Computed values

Within PBE0, Au₈CuAg₇F₃₂ (I422) is found to have a D_calc of 6.72 g cm⁻³ and an E_hull (compound itself excluded from the hull) of 35 meV per atom. ZrHf₂Ge₃Sb₂Te (Pnma) was studied in r2SCAN+rVV10, where its D_calc equals 9.12 g cm⁻³, its E_hull (compound itself excluded from the hull) equals 51 meV per atom, its cohesive energy of the solid equals 5.03 eV/atom and its density of states at the Fermi energy equals 0.30 per eV per atom. Within r2SCAN+rVV10, gallium orthoarsenate (GaAsO₄) (P2₁/c) is found to have a D_calc of 6.13 g cm⁻³ and a cohesive energy of the solid of 4.62 eV/atom. Measurements on GaAsO4 (hexagonal, P3121) find a density of 4.2 g/cm³ (calculated from X-ray cell). glassy Co₄₅Fe₂₉B₂₆ was studied in r²SCAN (remark: a learned potential made the glass), where its material density equals 7.80 g cm⁻³. IrRh₃Bi₄S₄ (R3) was studied in r²SCAN, where its D_calc equals 10.29 g cm⁻³, its E_hull (compound itself excluded from the hull) equals -1 meV per atom and its cohesive energy of the solid equals 4.16 eV/atom. Sb2Te2S (R-3m) was studied in r2SCAN+rVV10, where its D_calc equals 5.86 g cm⁻³, its E_hull (compound itself excluded from the hull) equals 5 meV per atom and its cohesive energy of the solid equals 2.90 eV/atom. CuAgF₃ (P1̄) was studied in r2SCAN+U, where its D_calc equals 6.10 g cm⁻³ and its E_hull (compound itself excluded from the hull) equals 0 meV per atom. Within r²SCAN, FeYSi (P4/nmm) is found to have a D_calc of 5.20 g cm⁻³. Within r²SCAN, AcTaO4 (P21/c) is found to have a D_calc of 9.34 g cm⁻³, an E_hull (compound itself excluded from the hull) of 34 meV per atom and a cohesive energy of the solid of 7.28 eV/atom. Ga₂MoSi (P2₁/c) was studied in r²SCAN, where its D_calc equals 5.94 g cm⁻³, its E_hull (compound itself excluded from the hull) equals 265 meV per atom, its cohesive energy of the solid equals 4.02 eV/atom and its density of states at the Fermi energy equals 0.29 per eV per atom. Within r²SCAN, LiRb₃O₂ (C2/m) is found to have a D_calc of 3.80 g cm⁻³, an E_hull (compound itself excluded from the hull) of 39 meV per atom and a cohesive energy of the solid of 2.84 eV/atom. Ti2TaSiB2 (Cmcm) was studied in r²SCAN, where its D_calc equals 7.50 g cm⁻³, its E_hull (compound itself excluded from the hull) equals 130 meV per atom, its cohesive energy of the solid equals 6.52 eV/atom and its density of states at the Fermi energy equals 0.38 per eV per atom.